First-principles data

With DFT-PBEsol, we obtain for PtSn3S8 [No. 166] a minimum optical phonon frequency ω_min at the Γ point (imaginary modes negative) of 66.09 cm⁻¹.
Calculations on Zr4RhCu [No. 65] with DFT-r2SCAN yield a minimum optical phonon frequency ω_min at the Γ point (imaginary modes negative) of 76.70 cm⁻¹.
Calculations on TaMnIrAl [No. 216] (+0.75% uniaxial strain along [111]) with MACE-MPA-0 (machine-learned potential) yield a minimum optical phonon frequency ω_min at the Γ point (imaginary modes negative) of 148.1 cm⁻¹.
Calculations on Y3Zn2Si [No. 123] (on the lattice of Y3Zn2Ga) with DFT-r2SCAN yield a minimum optical phonon frequency ω_min at the Γ point (imaginary modes negative) of 65.13 cm⁻¹.